DFT results

Pr2Ti2O5S2 in I4/mmm by r2SCAN -> mean phonon frequency (Pr) 141 cm-1, mean phonon frequency (Ti) 295 cm-1, mean phonon frequency (O) 390 cm-1, mean phonon frequency (S) 251 cm-1
Sr₅Cr₅O₁₄ in #166 by r2SCAN+U -> mean Bader charge (Sr) 1.62 e, mean Bader charge (Cr) 1.92 e, mean Bader charge (O) -1.27 e
Nb₃WO₆ in #146 by PET-OMAD-S (machine-learned potential) -> shear modulus (Hill average) 98.46 GPa, Young's modulus (Hill average) 260.9 GPa, elastic constant C11 315.5 GPa, elastic constant C12 194.1 GPa, elastic constant C13 203.7 GPa, elastic constant C33 424.7 GPa
Ba₃Se₄I₂ in #15, (111̄) surface plane, I termination above Ba, from the bulk band edges by HSE06 -> surface ionization energy 5.26 eV
hexagonal WSe₂(0001)/cubic HgF₂(111) by r2SCAN+rVV10 -> work of separation 0.440 J/m², shortest distance across 2.87 Å, interface dipole -1.37 eV
α-molybdenum trioxide, substitutional F on the O site (FO), Wyckoff position 4c at (0.09, 0.25, 0.52) by r2SCAN+rVV10 with HSE06 band edges (remark: further charges may be stable) -> unpaired electrons (charge +1) 0.00, unpaired electrons (charge 0) 1
Rb (rubidium) in #141 by r2SCAN -> reflectance (450 nm) 74 %, reflectance (550 nm) 82 %, reflectance (633 nm) 85 %, reflectance (650 nm) 86 %
CaLaPdSn₂ in #12 by r2SCAN -> mean Bader basin volume (Ca) 15.9 Å³, mean Bader basin volume (La) 24.1 Å³, mean Bader basin volume (Pd) 26.0 Å³, mean Bader basin volume (Sn) 34.2 Å³
Fe₃Co₂ in #123 by r2SCAN -> colour CIELAB (L*) 77, colour CIELAB (a*) 1, colour CIELAB (b*) 1, colour CIELAB (C*) 1
InGa₅BAs₇ in #160 by PBEsol -> lowest optical phonon at the zone centre (negative if imaginary) 32.32 cm⁻¹
AsAt₃ in #148 by vdW-DF2 -> shear modulus (Hill average) 4.95 GPa, Young's modulus (Hill average) 12.35 GPa, elastic constant C11 18.91 GPa, elastic constant C12 5.64 GPa, elastic constant C13 4.29 GPa
ZrPd₄Sn in #65 by r2SCAN -> plasma frequency 4.87 eV, rms Fermi velocity 6.06 ×10⁵ m/s, resistivity times mean free path 13.2 ×10⁻¹⁶ Ω m², lowest plasma frequency 3.99 eV, highest plasma frequency 5.66 eV, resistivity times mean free path along best axis 9.70 ×10⁻¹⁶ Ω m²
BaLa₂Se₄ in #63 by r2SCAN+rVV10 -> mean on site force constant (Ba) 62 N/m, mean on site force constant (La) 115 N/m, mean on site force constant (Se) 75 N/m
Ca₂Rh₄InAs₃ in #115 by r2SCAN -> resistivity times mean free path along worst axis 31.0 ×10⁻¹⁶ Ω m²
Ca₂TiO₄ in #62, Ca-on-Ti antisite (CaTi), optimal growth conditions for forming the defect by r2SCAN with HSE06 band edges (remark: further charges may be stable) -> formation energy with Fermi level at valence band top (charge +1) 2.98 eV, formation energy with Fermi level at valence band top (charge 0) 4.30 eV, formation energy with Fermi level at valence band top (charge -1) 5.58 eV, formation energy with Fermi level at valence band top (charge -2) 8.42 eV
MgSbS2I in C2/m by r2SCAN -> hole mass (harmonic mean over directions) 0.711 m_e
As₂Se₃ (arsenic triselenide) in #164, (0001) surface plane, Se termination above As by r2SCAN+rVV10 -> outer atoms move out from slab middle (Se) 0.01 Å
LaRh₂GaSb in #129 by r2SCAN -> nearest neighbours (Rh–Ga) 2.51 Å, nearest neighbours (Rh–Sb) 2.59 Å, nearest neighbours (La–Ga) 3.34 Å
ZrTiMnIr in #216 by r2SCAN -> computed band gap 0.00 eV
Ru₅ZnAl₆ in #71 by r2SCAN -> volume 13.4 Å³ per atom
La₂PdAl₄Ge₂ in #139 by r2SCAN -> formation energy -0.73 eV per atom
SrCaO2 in P4/mmm by r2SCAN -> shear modulus 68 GPa, Young's modulus 168 GPa
BiSb₂I₉Br₆Cl₁₈ in #2 by HSE06 -> computed band gap 0.06 eV
Ba₃MnSb₂O₆ in #164 by r2SCAN+U -> states at Fermi level with spin-orbit coupling 0.19 per eV per atom